Calculated properties

compound; space group; theory; shear modulus [GPa]; Young's modulus [GPa]
BaAu2Bi4; P42/mnm; r2SCAN+rVV10; 14; 40